First-principles data

tetragonal FeLiRb2F6 (P4/mmm), transition: Néel by r2SCAN+U fit to orders, mean field → mean-field Néel temperature by the fit to orders 380 K
KVF3 (P63/mmc), transition: Néel by r2SCAN+U fit to orders, mean field → mean-field Néel temperature by the fit to orders 502 K
RbRuBrF5 (P21/m), transition: Néel by r2SCAN+rVV10 fit to orders → mean-field Néel temperature by the fit to orders 253 K, Curie-Weiss temperature by the fit to orders -374 K
tetragonal MnMgSeS (P4/nmm), transition: Néel by r2SCAN fit to orders, mean field → mean-field Néel temperature by the fit to orders 217 K